Computed values

* strontium thiocyanate [Immm, #71]: DFT-r2SCAN magnetic moment 0.00 μB/formula unit
* Ba₂Cu₃ScO₆ [P4/mmm, #123]: DFT-r2SCAN magnetic moment 0.00 μB/formula unit
* ScInN₂ [P3̄m1, #164]: DFT-r2SCAN magnetic moment 0.00 μB/formula unit
* Th3Si2 [P4/mbm]: DFT-r2SCAN magnetic moment 0.00 μB/formula unit